formula; space group; functional; mass per unit volume [g/cc]; energy relative to competing phases [meV per atom]; cohesive energy per atom [eV per atom]
Sc2TeSe2; Immm; r²SCAN+rVV10; 4.70; 33; 5.03